First-principles data

Gd3ZnO (Pm-3m, cubic) by r²SCAN => modulus of rigidity (G) 48.0 GPa, modulus of elasticity 120 GPa, lateral contraction ratio ν 0.25, calculated density 8.43 g/cm^3, modulus of hydrostatic compression 79.5 GPa, elastic anisotropy (universal index) 0.10
Zr2CO (P4/mmm, tetragonal) by r²SCAN => volume 12.5 Å³ per atom
CoPdGe4 (R-3m, rhombohedral), biaxially strained by -1% in the (0001) plane by MGGAC => electronic DOS in a window of about ±0.2 eV centered on the Fermi energy 0.302 states/eV per atom
CsGaVF6 (P312, trigonal) by HSE => calculated band gap 3.10 eV